DFT results

When a Fd-3m ZnAl₂S₄ (100)/Ia-3 In₂O₃ (100) junction is calculated with r²SCAN+rVV10, the shortest interatomic distance across the interface is 1.77 Å.